Calculated properties

formula & space group & functional & result \\
\hline
orthorhombic Ga3Pd4Sr2 & Cmce & r2SCAN & energy above hull 62 meV/atom; cohesive energy 3.89 eV/atom; states at Fermi level 0.40 per eV per atom; unenhanced Sommerfeld coefficient 8.55 mJ/(mol K²); density 7.77 g/cm³ \\
tetragonal CuHf2Sb3 & P-4m2 & r2SCAN & energy above hull 53 meV/atom; cohesive energy 4.44 eV/atom; states at Fermi level 0.49 per eV per atom; unenhanced Sommerfeld coefficient 6.96 mJ/(mol K²); density 10.02 g/cm³; formation energy with spin-orbit coupling -0.399 eV/atom \\